DFT results

## Al2Cs3Sb3 (space group P21/m), Sn on the Sb site, crystallographic site 2e, x/a = 0.32, y/b = 0.25, z/c = 0.46
r²SCAN+rVV10 with HSE06 band edges results
donor level (0/+1) above Ev: 0.36 eV
donor level (0/+1) below Ec: 0.90 eV
acceptor level (−1/0) above Ev: 0.50 eV
acceptor level (−1/0) below Ec: 0.76 eV

## Ba3CdPd3Si2Zn3 (space group Cm)
MACE-MPA-0 (machine-learned potential) results
remark: without LO-TO splitting
highest optical phonon frequency at Γ: 261 1/cm

## AlPd6Y12 (space group Im-3), (532) surface plane
r2SCAN results
E_surf: 1.20 J/m2

## NbNpO6Rb (space group Imma)
r²SCAN+U results
volume per atom: 17.1 Å³ per atom

## FeGa2Rh4Zn (space group P4/mmm)
r2SCAN results
average Fe Bader charge: 0.77 e
average Rh Bader charge: -0.62 e
average Zn Bader charge: 0.51 e
average Ga Bader charge: 0.60 e

## HNaSe (space group Cc)
PBEsol results
formation energy per atom: -0.57 eV/atom
lab value: HNaSe (II, R-3m): formation enthalpy = -116.3 kJ/mol, or -0.4018 eV/atom

## AsS2 (space group Pa-3)
r²SCAN+D3(BJ) results
mean density of states in a window of roughly ±0.4 eV centred on EF: 0.659 states/eV per atom
modulus of rigidity (Hill average): 18.46 GPa
polycrystalline Young's modulus (Hill): 51.42 GPa
relative energy E_rel (reference: P21 structure): 375.4 meV atom⁻¹
Poisson's ratio νH in the Hill approximation: 0.392
longitudinal wave velocity of the polycrystalline aggregate: 5.055 km s⁻¹

## Br2OY2 (space group C2/m)
LDA results
mean density of states in a window of roughly ±0.2 eV centred on EF: 0.668 states/eV per atom

## MoO6Rb2Se (space group Pnma)
r2SCAN results
modulus of elasticity in shear: 16.5 GPa
Young's modulus (Y): 40.9 GPa
Poisson's ratio: 0.24
mass per unit volume: 4.20 g cm⁻³
bulk modulus: 26.2 GPa
universal anisotropy index A^U: 0.38

## B3IrV (space group Cmcm)
r2SCAN results
L* (CIELAB colour): 77
redness (a*): 3
b*: 0.00
colour coordinate C* (CIELAB): 3

## RuInO4, (001) film, about 8 Å thick (on the ordered crystal's own axes)
HSE06 results
remark: not the ground state
largest atomic spin magnetic moment: 1.726 μB

## amorphous Ti35Zr33Si32 oxide
r²SCAN+rVV10 results
remark: a learned potential made the glass
mass density ρm: 3.830 g cm⁻³
Young's modulus (Y): 105.333 GPa
mean number of nearest neighbours around a cation: 5.215
average bond length: 1.930 Å
energy of formation ΔEf: -3.277 eV/atom

## LaScCu10 (space group Pmmm)
r2SCAN results
unsigned quadrupole coupling constant (QCC) of Sc: 18.7 MHz
highest pure quadrupole resonance frequency of scandium: 3.99 MHz

## As2Br2MoW (space group P3m1), (0001) in-plane biaxial strain of +2%
DSH results
calculated minimum vertical band gap: 1.270 eV

## HfZnGa (space group P63/mmc)
r2SCAN results
average Hf Bader charge: 1.31 e
average Zn Bader charge: -0.51 e
average Ga Bader charge: -0.80 e

## BaCl4Mn (space group I41/amd)
r²SCAN+U+rVV10 results
principal EFG component Vzz at the Ba site: 0.36 ×10²¹ V/m²
ηQ(Ba): 0.00
unsigned quadrupole coupling constant (QCC) of Ba: 2.06 MHz
highest pure quadrupole resonance frequency of barium: 1.03 MHz
principal EFG component Vzz at the Mn site: -2.60 ×10²¹ V/m²
ηQ(Mn): 0.00